Calculated properties

With HSE12s, we obtain for Ca2Ni4ZnP3 (C222, orthorhombic) a density of states within about 0.4 eV of the Fermi level of 0.345 states/eV per atom.
With r2SCAN, we obtain for Ba2Pt6SnGe (C2/m) an interband ε2 (0.5 eV) of 46, an interband ε2 (0.75 eV) of 40, an interband ε2 (1 eV) of 29, an interband ε2 (1.25 eV) of 22, an interband ε2 (1.5 eV) of 22 and an interband ε2 (2 eV) of 19.
With r2SCAN, we obtain for Sc4Rh2PdSn (R-3m, rhombohedral) a states at the Fermi level per eV per atom of its element (Sc 3d) of 0.46, a states at the Fermi level per eV per atom of its element (Rh 4d) of 0.48, a states at the Fermi level per eV per atom of its element (Pd 4d) of 0.24, a states at the Fermi level per eV per atom of its element (Sn 5s) of 0.031 and a states at the Fermi level per eV per atom of its element (Sn 5p) of 0.29.
Calculations on Rb2SrNb6Cl18 (R-3, rhombohedral) with r2SCAN+rVV10 yield an energy above hull of 0.0 meV/atom, a cohesive energy of 4.41 eV/atom and a density of 3.69 g/cm³.
With r2SCAN, we obtain for Mg6In5Sb (P2/m, monoclinic) a resistivity times mean free path along worst axis of 12.6 ×10⁻¹⁶ Ω m².
Calculations on Fr2TlInI6 (Fm-3m, cubic) with r2SCAN yield a mean electron mass of 0.26 m_e.
With r2SCAN, we obtain for PuFe2Si2 (C2/m, monoclinic) a resistivity times mean free path along worst axis of 24.1 ×10⁻¹⁶ Ω m².
Calculations on a Sn4WO11(001) slab (P21/c, monoclinic) with r2SCAN yield a surface energy of 0.83 J/m2.
With r2SCAN, we obtain for YSc(AsO4)2 (I-4m2, tetragonal) an electron Frohlich coupling of 2.17, an electron polaron binding of 150 meV, an electron polaron mass of 0.89 m_e, a hole Frohlich coupling of 5.52 and a mean longitudinal polar phonon of 67 meV.
With r2SCAN+rVV10, we obtain for YIn3Se4 (R-3m, rhombohedral) a rms displacement along one axis at 0 K (Y) of 0.041 Å, a rms displacement along one axis at 0 K (In) of 0.052 Å and a rms displacement along one axis at 0 K (Se) of 0.047 Å.
Calculations on a kesterite Cu2ZnGeTe4(001) slab (outermost layer half a layer of Te, subsurface CuZn and, on the other side, outermost layer half a layer of Te, subsurface CuGe) with r2SCAN+rVV10 yield a mean surface energy of 0.75 J/m² and a mean tensile surface stress averaged over directions of 0.2 N/m.
With r2SCAN, we obtain for Nb2CoRh (P4/mmm, tetragonal) a states at the Fermi level per eV per atom of its element (Nb 4d) of 0.99, a states at the Fermi level per eV per atom of its element (Co 3d) of 0.45 and a states at the Fermi level per eV per atom of its element (Rh 4d) of 0.42.
With HSE06+D3, we obtain for C4Br4S3 (P-1, triclinic) (+1.5% equibiaxial strain in (010)) a lattice constant a of 8.258 Å, a lattice constant b of 8.301 Å, a lattice constant c of 9.285 Å, a density of 2.742 g/cm³, a mean distance to the nearest neighbour of 1.706 Å and a shortest distance from Br to its first shell of neighbours of 1.849 Å.
With r2SCAN, we obtain for Li2Sc2IrPdSn2 (P-4m2, tetragonal) a unscreened plasma energy of free electrons of 3.11 eV, a least unscreened plasma energy over polarisations of 2.87 eV, a lowest plasmon of 1.04 eV, a width of clear window above plasmon of 0.00 eV, a sunlight absorbed by an opaque piece of 58 % and a daylight through a 10 nm film of 26 %.
Calculations on a substitutional F impurity at the S site (FS) in Cu3NbSe2S2 (Cmm2, orthorhombic) (in the growth regime where the defect forms most readily) with r2SCAN with HSE06 band edges yield a formation energy with Fermi level at valence band top (charge +1) of 0.89 eV, a formation energy with Fermi level at valence band top (charge 0) of 2.38 eV and a formation energy with Fermi level at valence band top (charge -1) of 4.60 eV.
With r2SCAN+rVV10 with HSE06 band edges, we obtain for a substitutional Mg impurity at the In site (MgIn) in AgZnInTe3 (Cm, monoclinic) a transition level above valence band (0/-1) of 0.03 eV and a transition level below conduction band (0/-1) of 0.99 eV.
With r2SCAN, we obtain for Y2Au4ZnIn (P4/mmm, tetragonal) a volume of 20.3 Å³/atom.
With r2SCAN, we obtain for perovskite BiInO3 (Pna21, orthorhombic) (-0.8% axial strain in the [010] direction) (remark: doubtful) a mean electron mass of 0.89 m_e.
With PBEsol, we obtain for Y2C3N6 (C2/m) (+2.4% biaxial strain in the (001) plane, other dimensions held) a lowest optical phonon at the zone centre (negative if imaginary) of 103.7 cm⁻¹, a mean electronic relative permittivity of 4.531 and a long-wavelength refractive index (mean over directions) of 2.129.
Calculations on anticotunnite Li2S with HSE06 yield a calculated least direct gap of 5.18 eV and a calculated band gap with spin-orbit coupling of 4.93 eV.
With r2SCAN+rVV10, we obtain for Nd3N2SeBr (Pnma, orthorhombic) (remark: 4f levels left out) an energy above hull of 98 meV/atom and a density of 6.04 g/cm³.
With r2SCAN+rVV10, we obtain for SeO2 (P212121) a bulk modulus of 25 GPa.
Calculations on K2SnAs2Se6 (P-3, trigonal) with HSE06 with spin-orbit coupling yield an excess of the least direct gap over the band gap by HSE06 with spin-orbit coupling of 0.28 eV and a narrowing of HSE06's band gap by spin-orbit coupling of 0.01 eV.
With LAK, we obtain for GaV4S8 (F-43m, cubic) an energy of formation of -1.12 eV/atom.
Calculations on CsBiCd2Br8 (C2/m, monoclinic) with r2SCAN+rVV10 yield an energy of formation of -1.09 eV/atom.
With r2SCAN+rVV10, we obtain for RbScGeBr6 (P312) an energy above hull of 34 meV/atom, a cohesive energy of 3.50 eV/atom and a density of 3.59 g/cm³.
Calculations on ordered Mg0.25Cd0.75S0.5Se0.5 (R3m, rhombohedral) (under an applied pressure of 3 GPa) with PBEsol yield a lowest optical phonon at the zone centre (negative if imaginary) of 23.73 cm⁻¹.
With r2SCAN with HSE06 band edges, we obtain for a Rh vacancy defect (VRh) in skutterudite Rh2Ge3Se3 (Wyckoff site 18f, x = 0.0, y = 0.5, z = 0.25, optimal growth conditions for forming this defect) a formation energy with Fermi level at valence band top (charge 0) of 2.51 eV, a formation energy with Fermi level at valence band top (charge -1) of 2.52 eV, a formation energy with Fermi level at valence band top (charge -2) of 2.98 eV and a formation energy with Fermi level at valence band top (charge -3) of 3.56 eV.
Calculations on a neutral Ta antisite on the Nb site (TaNb) in ordered Ta0.5Nb0.5Ru2Co (P4/mmm, tetragonal) (simulation box of 32 atoms) with PBEsol yield a density of states within about 0.4 eV of the Fermi level of 1.059 states/eV per atom.
Calculations on RbBe2UCl8 (R-3) with r2SCAN+U yield a field gradient Vzz (Rb) of 2.03 ×10²¹ V/m², a field gradient's asymmetry (Rb) of 0.00, a quadrupole coupling size (Rb) of 6.56 MHz, a highest NQR line (Rb) of 3.28 MHz, a field gradient Vzz (Be) of -0.38 ×10²¹ V/m² and a field gradient's asymmetry (Be) of 0.00.
Calculations on Cu2BS3 (Cmc21, orthorhombic) with r2SCAN yield an interband ε2 (0.5 eV) of 29, an interband ε2 (0.75 eV) of 14, an interband ε2 (1 eV) of 9.8, an interband ε2 (1.25 eV) of 4.1, an interband ε2 (1.5 eV) of 2.3 and an interband ε2 (2 eV) of 0.61.
Calculations on a substitutional N impurity at the Te site (NTe) in ordered Sr0.25Ca0.75Te (Cmmm, orthorhombic) (lattice site 4i, frac. coords [0, 0.25, 0]) with HSE06 (remark: further charges may be stable) yield a transition level above valence band (+1/-1) of 0.56 eV and a transition level below conduction band (+1/-1) of 1.75 eV.